First-principles data

rocksalt scandium phosphide (ScP) (space group Fm-3m) by PBEsol => coefficient of linear expansion at 300 K averaged over the three principal axes 9.249 ×10⁻⁶ K⁻¹, Grüneisen parameter at 300 K 1.431, constant-pressure heat capacity at 300 K 44.68 J/(mol K), S(298.15 K) 46.40 J/(mol K)